DFT results

| formula | space group | theory | n-type DOS effective mass [m_0] | electron effective density of states (Nc) at 300 K [per cm³] | spacing of the two lowest CBs [eV] | hole effective mass [m_0] | hole DOS mass m$_{dh}$ [m_0] | VB effective density of states at 300 K [per cm³] |
|---|---|---|---|---|---|---|---|---|
| CsRb$_3$In$_2$Br$_6$ | C2/m, No. 12 | r2SCAN+rVV10 | 0.65 | 1.3e+19 | 0.19 | 9.3 | 14 | 1.4e+21 |